{"compound": "Hf4C3N", "space_group": "Pm-3m", "method": "DFT (r2SCAN)", "formation energy per atom [eV atom⁻¹]": -1.35}
{"compound": "Nb5W4", "space_group": "I4/mmm", "method": "DFT (r2SCAN)", "imaginary dielectric function ε_2 (interband only) at 3 eV": 21, "imaginary dielectric function ε_2 (interband only) at 5 eV": 25}
{"compound": "Al3InPAs3", "space_group": "Pmm2", "system": "point defect Zn_{In}, substituted fraction x = 1/4", "method": "vdW-DF-C09", "remark": "doubtful", "net magnetic moment of the simulation cell (spin only) [Bohr magnetons]": 0.498, "largest local spin magnetic moment μ_spin [Bohr magnetons]": 0.080}
{"compound": "LiSrAs", "space_group": "Pnma", "system": "holes", "method": "r2SCAN with spin–orbit coupling", "max. power factor/τ (T = 300 K) [×10¹⁰ W/(m K² s)]": 4.4, "max. power factor/τ (T = 600 K) [×10¹⁰ W/(m K² s)]": 15, "max. power factor/τ (T = 900 K) [×10¹⁰ W/(m K² s)]": 28}
{"compound": "ZrWSn2S8", "space_group": "C2/m", "method": "DFT (r2SCAN)", "remark": "without LO-TO splitting", "highest Γ-point phonon frequency [cm-1]": 358}
{"compound": "AlGa3N4 (010) [wurtzite (11-20)] with a MoN (11-20) overlayer", "method": "r2SCAN+rVV10", "remark": "this method failed a lab check: work of separation", "separation work [J/m2]": 2.67}
{"compound": "Zn2CaBaGe2", "space_group": "P-3m1", "method": "DFT (r2SCAN)", "resistivity–mean free path product along the worst axis [×10⁻¹⁶ Ω m²]": 202}
{"compound": "Ni4SrBaSi2", "space_group": "P-6m2", "method": "DFT (r2SCAN)", "Ba 5d projected DOS at the Fermi level (states/eV per Ba atom)": 0.59, "Sr 4d projected DOS at the Fermi level (states/eV per Sr atom)": 0.33, "Ni 3d projected DOS at the Fermi level (states/eV per Ni atom)": 0.60, "Si 3p projected DOS at the Fermi level (states/eV per Si atom)": 0.44}
{"compound": "Co6Zr2B (100) surface", "space_group": "Fm-3m", "system": "Co4B-terminated, with Co beneath", "method": "DFT (r2SCAN)", "workfunction [eV]": 4.81}
{"compound": "Cr4GaAgS8", "space_group": "F-43m", "method": "DFT (r2SCAN)", "number of electrons in occupied 4d states per Ag atom": 9.7, "centre of gravity of the occupied Ag 4d states with respect to the top of the valence band [eV]": -3.32, "number of electrons in occupied 4s states per Ga atom": 1.0, "centre of gravity of the occupied Ga 4s states with respect to the top of the valence band [eV]": -8.04, "number of electrons in occupied 4p states per Ga atom": 1.6, "number of electrons in occupied 3d states per Cr atom": 4.7}
{"compound": "SnAuMnNbSi", "space_group": "P21/m", "method": "DFT (r2SCAN)", "maximum atomic magnetic moment μ_max [Bohr magnetons]": 3.63, "magnetic polarization J [T]": 0.00, "absolute DOS spin polarization at E_F [%]": 0.00, "energetic preference for ferromagnetism over the lowest-lying alternative ordering [meV per magnetic atom]": -6}
{"compound": "AuHF6", "space_group": "C2", "method": "r2SCAN+rVV10", "convex hull distance ΔE_hull [meV/atom]": 0.0, "cohesive energy of the solid [eV atom⁻¹]": 2.59, "crystallographic density D_x [g/cm3]": 5.56, "ΔH_f (incl. SOC) [eV atom⁻¹]": -1.188}
{"compound": "F-43m CdS(110) on Pnma SrGd2O4(001)", "method": "r2SCAN+rVV10", "separation work [J/m2]": 0.74, "shortest distance across the interface [Å]": 2.19, "potential step due to the interface dipole [eV]": 0.89}
{"compound": "Cs3MnO4", "space_group": "Imm2", "method": "r2SCAN+U", "shear modulus of elasticity [GPa]": 10.4, "tensile modulus [GPa]": 27.4, "transverse contraction ratio": 0.32, "crystallographic density D_x [g/cm3]": 4.58, "bulk modulus (K) [GPa]": 26.1, "elastic anisotropy index Aᵁ": 1.1}
{"compound": "V4MgO8F4", "space_group": "P1", "method": "r2SCAN+U", "hole mass along an axis tilted 5° from [1−10] [m_e]": 5.2}
{"compound": "PdRh3Sr2Sb4", "space_group": "P-4m2", "method": "DFT (r2SCAN)", "absolute value of eQV_zz/h at the palladium nucleus [MHz]": 55.1, "max. NQR freq. (Pd) [MHz]": 16.5}